Calculated properties

Ca₂MgB₁₂O₂₁ in No. 6 by r2SCAN meta-GGA -> conventional cell volume 579.6 Å³, number of formula units Z 2
Ti₂Fe₂Rh₂AlGa in No. 115 by MACE-MPA-0 (machine-learned potential) -> volume of the conventional unit cell 106.6 Å³, number of formula units Z 1